Computed values

compound & space group & functional & result \\
\hline
CuCr2O4 & I41/amd & hybrid DFT (HSE06) & total spin moment per formula unit 0.00 μB \\
strontium yttrium rhodium boride SrYRh$_{6}$B$_{4}$ & Pmmm & DFT (r2SCAN) & total magnetic moment per formula unit 0.21 μB \\